DFT results

HfAuSn (F-43m, #216)
functional: SCAN
cell volume V: 261.9 Å³
number of formula units Z: 4

PbHgS2 (Pmc21, #26)
functional: HSE03
cell volume V (Z = 2): 242.7 Å³

Ti2GaS (R3m, #160)
functional: DFT-PBEsol
cell volume V (hexagonal axes, Z = 3): 188.6 Å³

ZrInSb2 (Amm2, #38)
functional: DFT (LDA)
cell volume V: 190.4 Å³
number of atoms in the cell: 8
volume per atom: 23.80 Å³